1. AsCo₂Mn₂Rh in P3̄m1: r²SCAN conventional cell volume 75.24 Å³, number of formula units Z 1, volume per atom 12.54 Å³
2. CHfKO₇P in P2₁: r²SCAN cell volume (Z = 2) 335.9 Å³, volume per atom 15.27 Å³
3. Ba₆O₁₅Pd₅ in R32: GGA-PBEsol volume of the unit cell (hexagonal axes) 1163 Å³, number of atoms in the cell 78, volume per atom 14.92 Å³
4. AgAu₄Sn₃ in Pmm2: optB88-vdW (remark: doubtful: it relaxed to a cell whose proportions differ from the given one's by over 8%) cell volume (8 atoms) 186.7 Å³, volume per atom 23.34 Å³